{"compound": "BaHo2ZnO5", "space_group": "Pnma", "method": "HSE06+D3", "remark": "of the electrons alone, at long wavelengths", "refraction index": 2.00, "birefringence δ": 0.0160}
{"compound": "La2O2Te", "space_group": "I4/mmm", "method": "r²SCAN, of the electrons alone, at long wavelengths", "refraction index": 2.486, "birefringence δ": 0.188}